Gd3RbTl2S6 (space group C2/m) was studied in PET-OMat-S (machine-learned potential), where its cell volume V (Z = 2) equals 659.8 Å³. TiAlN2 (space group P4/mmm) was studied in PET-OMat-S (machine-learned potential), where its cell volume V equals 36.70 Å³, its number of atoms in the cell equals 4 and its volume per atom equals 9.175 Å³. Mg2NiO4 (space group Cmmm) was studied in PET-OMat-S (machine-learned potential), where its cell volume V (Z = 2) equals 144.6 Å³ and its volume per atom equals 10.33 Å³. h-ScN (space group P63/mmc) was studied in PET-OMAD-S (machine-learned potential), where its cell volume V equals 52.56 Å³, its number of atoms in the cell equals 4 and its volume per atom equals 13.14 Å³. Ba2Mn2CuO5 (space group Cmmm) was studied in PBE+U, where its cell volume V equals 333.0 Å³ and its number of atoms in the cell equals 20. MgScZr (space group I4mm) was studied in DFT (PBEsol), where its cell volume V equals 135.6 Å³ and its number of atoms in the cell equals 6. NiSe (space group R3m) was studied in r2SCAN meta-GGA, where its cell volume V (hexagonal axes) equals 289.4 Å³ and its number of atoms in the cell equals 18. Within PET-OMat-S+D3(BJ) (machine-learned potential), Li2P3 (space group C2/m) is found to have a cell volume V of 359.6 Å³ and a number of formula units Z of 4. Within r2SCAN+rVV10, C15H13BrO3S (space group P21) is found to have a cell volume V (66 atoms) of 676.5 Å³. Within RPBE, SnSiGe2 (space group P-4m2) is found to have a cell volume V of 105.5 Å³ and a number of atoms in the cell of 4. PbO (plumbous oxide) (space group R3) was studied in optB86b-vdW, where its cell volume V (hexagonal axes, 24 atoms) equals 479.0 Å³. Within MACE-MPA-0 (machine-learned potential), Hf4AuAgAl6 (space group C2/m) is found to have a cell volume V of 422.8 Å³ and a number of formula units Z of 2. Within BEEF-vdW, SrPd2Ga (space group R-3m) is found to have a cell volume V (hexagonal axes, Z = 3) of 274.2 Å³. K3YNp2Te6 (space group C2/m) was studied in r2SCAN+rVV10, where its cell volume V (Z = 2) equals 869.3 Å³ and its volume per atom equals 36.22 Å³. TiCo2Al (space group P4/mmm) was studied in SevenNet-l3i5 (machine-learned potential), where its cell volume V equals 49.85 Å³, its number of formula units Z equals 1 and its volume per atom equals 12.46 Å³. MoAs2 (molybdenum diarsenide) (space group C2/m) was studied in HISS, where its cell volume V (12 atoms) equals 195.9 Å³.